Computed values

crystal, space group, functional, result
CaMnCoC2, "I-4m2, No. 119", DFT-r2SCAN, interband ε2 (3 eV) 8.0; interband ε2 (5 eV) 9.2
AgGaSnSiP4, "Pc, No. 7", DFT-r2SCAN, lattice thermal conductivity along a at 300 K by the Boltzmann equation in r2SCAN 13.70 W/(m K); lattice thermal conductivity along b at 300 K by the Boltzmann equation in r2SCAN 11.81 W/(m K); lattice thermal conductivity along c at 300 K by the Boltzmann equation in r2SCAN 10.19 W/(m K); free path beyond which half of the heat is carried at 300 K by the Boltzmann equation in r2SCAN 421.5 nm; mean lattice thermal conductivity with one isotope of each element at 300 K by the Boltzmann equation in r2SCAN 12.06 W/(m K); share of the heat-carrying phonons' scattering that is by four-phonon collisions at 300 K by the Boltzmann equation in r2SCAN 8.7 %